crystal, space group, system, theory, result, lab value
Ni3Au2In2, "R-3m, #166", -, PBEsol+DMFT, γ 12.061 mJ/(mol K²), -
CaZrAu2Ga2, "P-6m2, #187", -, r2SCAN, distance to the convex hull 0.0 meV/atom; cohesive energy 4.13 eV/atom; density of states at the Fermi level 0.23 per eV per atom; unrenormalized Sommerfeld coefficient γ0 3.24 mJ/(mol K²); density ρ 9.08 g/cc; ΔEf with SOC -0.774 eV/atom, -
La6As3TeSe2, "C2/m, #12", -, r2SCAN+rVV10, distance to the convex hull 11 meV/atom; cohesive energy 5.57 eV/atom; density of states at the Fermi level 0.41 per eV per atom; unrenormalized Sommerfeld coefficient γ0 11.5 mJ/(mol K²); density ρ 6.26 g/cc; ΔEf with SOC -2.031 eV/atom, -
FeInF6, "R-3, #148", -, r2SCAN+U, S_vib(50 K) 16.0 J/(mol K); S_vib(100 K) 55.2 J/(mol K); S_vib(200 K) 133.6 J/(mol K); S_vib(298 K) 196.0 J/(mol K); S_vib(600 K) 322.4 J/(mol K); S_vib(1000 K) 421.6 J/(mol K), -
CoGa4Al, "I4/mcm, #140", -, r2SCAN+DMFT at 600 K with a fixed double counting, "DMFT magnetic-ion character of the band-edge states (lesser of the two edge values, 0 if there is no gap or a broad band defines it) 0.00 %; electronic heat capacity coefficient by DMFT 6.24 mJ/(mol K²)", -
Rb3ZnH5, "I4/mcm, #140", -, r2SCAN, isochoric molar heat capacity at 50 K 70.2 J/(mol K); isochoric molar heat capacity at 100 K 96.3 J/(mol K); isochoric molar heat capacity at 200 K 126.9 J/(mol K); isochoric molar heat capacity at 298 K 150.3 J/(mol K); isochoric molar heat capacity at 600 K 189.9 J/(mol K); isochoric molar heat capacity at 1000 K 208.8 J/(mol K), -
ordered In0.2Al0.8Sb, "Imm2, #44", -, r2SCAN+rVV10, S_vib(50 K) 10.8 J/(mol K); S_vib(100 K) 26.6 J/(mol K); S_vib(200 K) 51.8 J/(mol K); S_vib(298 K) 69.4 J/(mol K); S_vib(600 K) 102.8 J/(mol K); S_vib(1000 K) 127.8 J/(mol K), -
TiB, Pnma, -, PBEsol+DMFT, γ 2.674 mJ/(mol K²), Sommerfeld coefficient = 2.96 mJ/(mol K²)
CdCN2, "R-3m, #166", -, first-order quasi-harmonic phonons in HSE06 (with r2SCAN's k-mesh correction), "Reuss bound on the bulk modulus at 300 K calculated with the HSE06 hybrid functional 82.3 GPa; average linear CTE (300–1000 K, HSE06) 13.3 ×10⁻⁶ K⁻¹; HSE06 direction-averaged linear CTE at 300 K 12.4 ×10⁻⁶ K⁻¹; HSE06 Grüneisen parameter γ at 300 K 1.48; heat capacity at constant pressure at 300 K by HSE06 70.4 J/(mol K); (∂P/∂T)_V at 300 K (HSE06) 3.15 MPa/K", -
WPd6Cu, "P4/mmm, #123", -, r2SCAN, distance to the convex hull 18 meV/atom; cohesive energy 4.65 eV/atom; density of states at the Fermi level 0.45 per eV per atom; unrenormalized Sommerfeld coefficient γ0 8.48 mJ/(mol K²); density ρ 12.66 g/cc; ΔEf with SOC -0.084 eV/atom, -
Ni2AsSe2, -, "two-dimensional structure, two layers, parallel, Se over Se", PBEsol+DMFT, γ 6.550 mJ/(mol K²), -
Ti2S, P63/mmc, on the lattice of Hf2S, PBEsol+DMFT, γ 7.542 mJ/(mol K²), -
PdPt8B5, "C2/m, #12", -, r2SCAN, distance to the convex hull 70 meV/atom; cohesive energy 5.96 eV/atom; density of states at the Fermi level 0.18 per eV per atom; unrenormalized Sommerfeld coefficient γ0 6.0 mJ/(mol K²); density ρ 15.88 g/cc; ΔEf with SOC -0.180 eV/atom, -
SrLaGa3O7, Cmm2, -, "r2SCAN, harmonic, at constant volume", "constant-volume heat capacity at 298 K (r2SCAN, harmonic approximation) 233 J/(mol K)", -
ThCr2Si2-type LaCo2P2, "I4/mmm, #139", -, r2SCAN, distance to the convex hull 0.0 meV/atom; cohesive energy 5.04 eV/atom; density of states at the Fermi level 0.49 per eV per atom; unrenormalized Sommerfeld coefficient γ0 5.70 mJ/(mol K²); density ρ 6.64 g/cc, "Sommerfeld coefficient = 19 mJ/(mol K²) (single crystal, C/T vs T^2 plot)"
hcp Ti, -, -, r2SCAN, minimum optical phonon frequency ω_min at the Γ point (imaginary modes negative) 147.2 1/cm; average linear CTE at 300 K 7.160 ×10⁻⁶ K⁻¹; mean Gruneisen parameter ⟨γ⟩ (300 K) 1.099; Cp (300 K) 24.10 J/(mol K); entropy at 298.15 K 30.62 J/(mol K), "linear thermal expansion coefficient = 8.5 10⁻⁶/K (hcp, 298 K), Grüneisen parameter = 1.18 (at normal volume (V/V0 = 1)), heat capacity = 25.3 J/(mol K), standard entropy = 7.2 cal/(mol K) (298 K)"
Ca3La, "P4/nmm, #129", -, r2SCAN, distance to the convex hull 9 meV/atom; cohesive energy 2.54 eV/atom; density of states at the Fermi level 1.06 per eV per atom; unrenormalized Sommerfeld coefficient γ0 10.00 mJ/(mol K²); density ρ 2.56 g/cc, -
fluorite-type PtAl2, -, -, PET-OMAD-S (machine-learned potential), average linear CTE at 300 K 7.994 ×10⁻⁶ K⁻¹; mean Gruneisen parameter ⟨γ⟩ (300 K) 1.449; Cp (300 K) 68.64 J/(mol K); entropy at 298.15 K 86.52 J/(mol K), -
Sr2IrSi, "Amm2, #38", -, r2SCAN, distance to the convex hull 57 meV/atom; cohesive energy 4.41 eV/atom; density of states at the Fermi level 0.44 per eV per atom; unrenormalized Sommerfeld coefficient γ0 4.12 mJ/(mol K²); density ρ 5.93 g/cc; ΔEf with SOC -0.549 eV/atom, -
TiWCSi, "R3m, #160", +2.4% biaxial strain in the (0001) plane, PBEsol+DMFT, γ 6.260 mJ/(mol K²), -
Sm4Si2O7S3, I41/amd, -, r2SCAN, S_vib(50 K) 30 J/(mol K); S_vib(100 K) 102 J/(mol K); S_vib(200 K) 243 J/(mol K); S_vib(298 K) 355 J/(mol K); S_vib(600 K) 592 J/(mol K); S_vib(1000 K) 784 J/(mol K), -
CuNiS2, "Cmc21, #36", -, r2SCAN, distance to the convex hull 20 meV/atom; cohesive energy 3.99 eV/atom; density of states at the Fermi level 0.14 per eV per atom; unrenormalized Sommerfeld coefficient γ0 1.28 mJ/(mol K²); density ρ 4.73 g/cc, -
BaInGaF6, "P3m1, #156", -, r2SCAN, isochoric molar heat capacity at 50 K 67.5 J/(mol K); isochoric molar heat capacity at 100 K 121.5 J/(mol K); isochoric molar heat capacity at 200 K 176.4 J/(mol K); isochoric molar heat capacity at 298 K 198.9 J/(mol K); isochoric molar heat capacity at 600 K 216.9 J/(mol K); isochoric molar heat capacity at 1000 K 221.4 J/(mol K), -
TaNiP, "Pnma, #62", -, PBEsol+DMFT, γ 0.882 mJ/(mol K²), -
1T-Ta2CS2, -, -, r2SCAN+rVV10, mass-specific heat capacity at 300 K 0.237 J/g·K; electronic heat capacity 1.0 J/(mol K), -
Yb3Ni6Si2, "Im-3m, #229", -, r2SCAN, distance to the convex hull 0.0 meV/atom; cohesive energy 4.49 eV/atom; density of states at the Fermi level 1.13 per eV per atom; unrenormalized Sommerfeld coefficient γ0 29.3 mJ/(mol K²); density ρ 9.45 g/cc; ΔEf with SOC -0.574 eV/atom, -
Hf3TaWReB4, Pm, -, "r2SCAN, harmonic, at constant volume", "constant-volume heat capacity at 298 K (r2SCAN, harmonic approximation) 201 J/(mol K)", -
Pt5Ni, Cmmm, "(010) surface, 11.6 Å film", PBEsol+DMFT, γ 30.960 mJ/(mol K²), -
K2TiO3, "Cmcm, #63", -, r2SCAN, isochoric molar heat capacity at 50 K 30.0 J/(mol K); isochoric molar heat capacity at 100 K 66.0 J/(mol K); isochoric molar heat capacity at 200 K 103.2 J/(mol K); isochoric molar heat capacity at 298 K 121.8 J/(mol K); isochoric molar heat capacity at 600 K 141.0 J/(mol K); isochoric molar heat capacity at 1000 K 146.4 J/(mol K), -
Ba2CrH6, "Fm-3m, #225", -, r2SCAN, distance to the convex hull 23 meV/atom; cohesive energy 2.88 eV/atom; density of states at the Fermi level 0.30 per eV per atom; unrenormalized Sommerfeld coefficient γ0 6.30 mJ/(mol K²); density ρ 4.21 g/cc, -
LaYPd2, "Amm2, #38", -, r2SCAN, distance to the convex hull 11 meV/atom; cohesive energy 4.93 eV/atom; density of states at the Fermi level 0.62 per eV per atom; unrenormalized Sommerfeld coefficient γ0 5.84 mJ/(mol K²); density ρ 7.64 g/cc, -
PdNi4In, P-6m2, -, PBEsol+DMFT, γ 60.30 mJ/(mol K²), -